First-principles data

We ran r2SCAN+rVV10 on Hg3ZnTe2Cl4 (P63mc) and found that its net magnetic moment is 0.00 μB per formula unit.

When ZrTi2Ta2MoO14 (P21/m) is calculated with r2SCAN+rVV10, the net magnetic moment is 0.00 μB per formula unit.

When Ni9AuBi2 (P4/mmm) is calculated with DFT (LDA), the net magnetic moment is 0.00 μB per formula unit.

When Th₂GeTe (R3̄m) is calculated with DFT-r2SCAN, the net magnetic moment is 0.00 μB per formula unit.

When Fe₅Ni₂ (I4/mmm) is calculated with DFT-r2SCAN, the net magnetic moment is 15.84 μB per formula unit.

When LaMnF₇ (P2₁/c) is calculated with r2SCAN+U, the net magnetic moment is 0.00 μB per formula unit.

We ran DFT-HSE06 on ZnGa2AsP2H3Se (P21) and found that its net magnetic moment is 0.00 μB per formula unit.

When BaZnSiO₄ (P6₃) is calculated with DFT-HSE06, the net magnetic moment is 0.00 μB per formula unit.

When La₂CuNiO₆ (P2₁/c) is calculated with DFT-r2SCAN, the net magnetic moment is 0.58 μB per formula unit.

We ran DFT-r2SCAN on Fe₂Pd₃ (R3̄m) and found that its net magnetic moment is 7.18 μB per formula unit.

When pyrochlore Cd₂Sb₂O₇ is calculated with DFT-HSE06, the net magnetic moment is 0.00 μB per formula unit.

We ran DFT-r2SCAN on FeNb₂O₆ (P4₂/mnm) (remark: other calculations of this phase find no net moment) and found that its net magnetic moment is 4.00 μB per formula unit.

When BaMg2Zn4 (I4/mmm) is calculated with DFT-r2SCAN, the net magnetic moment is 0.00 μB per formula unit.

We ran DFT-r2SCAN on FeMn (Pm3̄m) (remark: other calculations of this phase find no net moment) and found that its net magnetic moment is 6.35 μB per formula unit.

When ScMnAsO (P4/nmm) is calculated with rVV10 (remark: other calculations of this phase find no net moment), the net magnetic moment is 1.57 μB per formula unit.

We ran r2SCAN+U on wolframite-type NiMoO₄ and found that its net magnetic moment is 0.00 μB per formula unit.

When Rb₈PtTe₃ (Pm3̄m) is calculated with HSE06+D3, the net magnetic moment is 0.00 μB per formula unit.

We ran DFT-r2SCAN on Na₃Ca₄(PO₄)₃(TeO₃) (P6₃) and found that its net magnetic moment is 0.00 μB per formula unit.

When Cs₃FeO₃ (P6₃/m) is calculated with r2SCAN+rVV10, the net magnetic moment is 5.00 μB per formula unit.

When Er2TeSe2 (Immm) is calculated with r2SCAN+rVV10 (remark: 4f moments left out), the net magnetic moment is 0.00 μB per formula unit.

When ScNiPd4Pt8 (P-1) is calculated with DFT-r2SCAN, the net magnetic moment is 2.84 μB per formula unit.

When YMnPd₂ (Fm3̄m) is calculated with DFT-r2SCAN, the net magnetic moment is 4.57 μB per formula unit.

When BaSc₈Sn₂Te₈ (P2/m) is calculated with DFT-r2SCAN, the net magnetic moment is 0.00 μB per formula unit.

We ran PBE0 on Tl₃ScF₆ (P2₁/c) and found that its net magnetic moment is 0.00 μB per formula unit.

When MnPtAgAl (F4̄3m) is calculated with PW91 (remark: another spin order may be lower), the net magnetic moment is 3.91 μB per formula unit.

We ran PW91 on RuNbO₄ (Cmmm) and found that its net magnetic moment is 0.98 μB per formula unit.

We ran r2SCAN+rVV10 on SiAsH (Cmc2₁) and found that its net magnetic moment is 0.00 μB per formula unit.

When LaFeAl₂O₆ (P4/mmm) is calculated with DFT-r2SCAN (remark: not the ground state), the net magnetic moment is 5.0 μB per formula unit.

When CuFeO(PO₄) (Pnma) is calculated with r2SCAN+U, the net magnetic moment is 0.00 μB per formula unit.

When KInBi₂ (I4/mcm) is calculated with r2SCAN+rVV10, the net magnetic moment is 0.00 μB per formula unit.

We ran r2SCAN+U on KMoO₂ (R3̄m) and found that its net magnetic moment is 0.00 μB per formula unit.

We ran DFT-HSE06 on AuPO3 (Cc) and found that its net magnetic moment is 0.00 μB per formula unit.